Computed values

Compound, Space group, Functional, Integrated molar absorption coefficient of the strongest IR line [km/mol per formula unit], Total integrated infrared absorption intensity per unit volume [km/mol per Å³], Relative contribution of the strongest band to the total infrared intensity [%], Maximum phonon frequency ω_max at the Gamma point (no NAC) [cm⁻¹]
AlTeI, Pbca, DFT (r2SCAN), 222, 5.80, 33, 377